{"compound": "bcc Ti", "method": "PBEsol", "volume of the conventional unit cell (2 atoms) [Å³]": 33.01, "volume per atom [Å³]": 16.51}
{"compound": "Bi16O25", "space_group": "I-42m", "method": "r2SCAN+rVV10", "volume of the conventional unit cell (82 atoms) [Å³]": 1329}
{"compound": "LuTaSe4", "space_group": "C2/c", "method": "PET-OMat-S (machine-learned potential)", "volume of the conventional unit cell [Å³]": 588.3, "number of formula units Z": 4}
{"compound": "BiSbTe3", "space_group": "P2/m", "method": "PBE+D3(BJ)", "volume of the conventional unit cell [Å³]": 328.7, "number of atoms in the cell": 10}
{"compound": "MnRhNiAl", "space_group": "Pmmm", "method": "r2SCAN", "volume of the conventional unit cell (Z = 1) [Å³]": 51.70}
{"compound": "HP1-SiS2", "method": "rVV10", "volume of the conventional unit cell [Å³]": 277.4, "number of atoms in the cell": 12}
{"compound": "Mg2SnP2Te", "space_group": "I-4m2", "method": "r2SCAN+rVV10", "volume of the conventional unit cell (12 atoms) [Å³]": 326.9}
{"compound": "MgCd", "space_group": "Pmma", "method": "PBE", "volume of the conventional unit cell [Å³]": 86.63, "number of formula units Z": 2, "volume per atom [Å³]": 21.66}